Calculated properties

Y₃ScS₆ (P2₁/m, No. 11) by HSE06 + SOC -> S (undoped, highest-σ direction, 900 K) -635 μV/K, intrinsic Seebeck coefficient along the second most conductive axis at 900 K 495 μV/K, thermoelectric power of the undoped crystal along its least conducting principal axis at 900 K -20 μV/K
Na₃AgO₂ (Ibam, No. 72) by r²SCAN + SOC -> thermopower S (undoped, a direction, 900 K) -640 μV/K, undoped b-axis Seebeck coefficient at 900 K -863 μV/K, undoped c-axis Seebeck coefficient at 900 K 295 μV/K
antiperovskite Sm₃TlC by r²SCAN + SOC (remark: The undoped crystal's own electrons and holes change the coefficient by 10 μV/K or more up to 10²⁰ per cm³ at 300 K, up to 10²¹ at 600 K and up to 10²¹ at 900 K, and the second set's often at heavier doping and lower temperature too. Those values hang on the overlap, and on giving electrons and holes the same relaxation time. r2SCAN can close a real gap. In the DFT code and without spin-orbit coupling, HSE06 gives these bands no gap) -> S (undoped, 300 K) 18 μV/K, S (undoped, 600 K) 14 μV/K, S (undoped, 900 K) 9 μV/K
WNiP₂ (P6₃/mmc, No. 194) by r²SCAN + SOC (remark: The undoped crystal's own electrons and holes change the coefficient by 10 μV/K or more up to 10²¹ per cm³ at 300 K, up to 10²¹ at 600 K and up to 10²¹ at 900 K, and the second set's often at heavier doping and lower temperature too. Those values, of which some even have their sign reversed, hang on the overlap, and on giving electrons and holes the same relaxation time. r2SCAN can close a real gap. HSE06 gives these bands no gap) -> S (undoped, 300 K) -2 μV/K, S (undoped, 600 K) -5 μV/K